We ran HSE06+SOC on free carriers (electrons) in Bi$_2$Si$_3$O$_9$ in P6$_3$/m, no. 176 and found that its Seebeck coefficient at 900 K and a carrier concentration of 1e+18 cm⁻³ is -699 μV K⁻¹, its Seebeck coefficient at 900 K and a carrier concentration of 1e+19 cm⁻³ is -501 μV K⁻¹, its Seebeck coefficient at 900 K and a carrier concentration of 1e+20 cm⁻³ is -305 μV K⁻¹ and its Seebeck coefficient at 900 K and a carrier concentration of 1e+21 cm⁻³ is -122 μV K⁻¹.